DFT results

Compound	Space group	Functional	Result
KNaSbF7	P3	r2SCAN+rVV10	net moment m per formula unit 0.00 Bohr magnetons
PbPdF6	#148	DFT-r2SCAN	total spin moment 0.00 μB per formula unit
1T-CrTe2	-	r2SCAN+U+rVV10	total spin moment 0.00 μB/formula unit
BaSr15In16O40	#1	r2SCANh	net magnetic moment 0.00 μB per formula unit